{"formula": "Ni₄NbTi₄P₄", "sg": "I4/m", "xc": "DFT-r2SCAN", "L* value": 75, "a* coordinate in CIELAB color space": 1, "CIELAB yellow-blue coordinate b*": -1, "CIELAB chroma C*": 2}